According to DFT (r2SCAN), zinc-blende AlP [F-43m, no. 216] has a volume of the conventional unit cell of 163.9 Å³ and a number of formula units Z of 4.
At the DFT (r2SCAN) level, Mo2N [Pmmn, no. 59] shows a unit cell volume (6 atoms) of 72.02 Å³ and a volume per atom of 12.00 Å³.
According to DFT (r2SCAN), ZrAuAl [Pnma, no. 62] has a unit-cell volume of 221.8 Å³ and a number of formula units Z of 4.
According to DFT (PBE), Y2Fe [I4/mcm, no. 140] has a unit cell volume (Z = 4) of 288.1 Å³.
At the rigid-ion Morse (force field) level, Ba2SrTi3O9 [Amm2, no. 38] (remark: doubtful) shows a volume of the unit cell (Z = 2) of 377.2 Å³ and a volume per atom of 12.57 Å³.
According to DFT (PBE), SnGe2 [Imma, no. 74] has a unit-cell volume (Z = 4) of 333.7 Å³.
At the DFT-LDA level, Sn3Pb2Si [P3m1] shows a cell volume of 191.3 Å³, a number of formula units Z of 1 and a volume per atom of 31.88 Å³.
According to DFT-LDA, ZnCd2S3 [Cmc21] has a conventional cell volume of 535.9 Å³, a number of atoms in the cell of 24 and a volume per atom of 22.33 Å³.
According to DFT (r2SCAN), Nb3Mo7 [P4/mmm, no. 123] has a unit cell volume of 162.9 Å³, a number of atoms in the cell of 10 and a volume per atom of 16.29 Å³.
According to r2SCAN+rVV10, YAg2In4 [P4/mmm, no. 123] has a unit cell volume of 159.8 Å³ and a number of formula units Z of 1.
According to LDA+U, KRbMnF5 [Pmmm, no. 47] has a volume of the conventional unit cell of 130.0 Å³, a number of formula units Z of 1 and a volume per atom of 16.25 Å³.
At the r2SCAN+SOC level, SrCaLa4In2N2 [I4/mmm, no. 139] shows a volume of the conventional unit cell of 537.8 Å³ and a number of formula units Z of 2.
According to DFT (r2SCAN), SrNb2O4 [Pbcm] has a unit-cell volume of 375.2 Å³ and a number of formula units Z of 4.
According to rev-vdW-DF2, Pt3TeSe2 [P-3m1, no. 164] has a unit cell volume (12 atoms) of 250.4 Å³.
According to GFN1-xTB (tight binding), AlB5P6 [P-6m2] has a conventional cell volume of 212.6 Å³, a number of formula units Z of 1 and a volume per atom of 17.72 Å³.
According to DFT (r2SCAN), CsCa(NO2)3 [R3] has a conventional cell volume (hexagonal axes, 33 atoms) of 507.2 Å³.
According to DFT (r2SCAN), Y3Si7 [Cmmm, no. 65] has a cell volume V of 382.5 Å³ and a number of formula units Z of 2.
According to r2SCAN+U, elpasolite (NH4)2NaCrF6 has a unit cell volume (72 atoms) of 609.1 Å³ and a volume per atom of 8.460 Å³.
According to DFT (PBEsol), Ba2RuSnO6 [P4/mmm, no. 123] has a unit cell volume of 134.1 Å³, a number of atoms in the cell of 10 and a volume per atom of 13.41 Å³.
According to DFT (PBE), Ga2AsSb [P3m1, no. 156] has a volume of the conventional unit cell of 107.8 Å³, a number of atoms in the cell of 4 and a volume per atom of 26.94 Å³.
At the r2SCAN-L level, MgSnCl6 [R-3, no. 148] shows a unit cell volume (hexagonal axes) of 557.8 Å³ and a number of atoms in the cell of 24.
At the r2SCAN+D3(BJ)-ATM level, Cs3H2F [Fmmm, no. 69] shows a unit cell volume (Z = 4) of 706.7 Å³.
According to DFT (r2SCAN), Y10PN [P2/m, no. 10] has a conventional cell volume of 351.2 Å³ and a number of atoms in the cell of 12.
According to MACE-MPA-0 (machine-learned potential), R8 Sn [R-3, no. 148] (remark: doubtful) has a cell volume V (hexagonal axes) of 784.7 Å³ and a number of atoms in the cell of 24.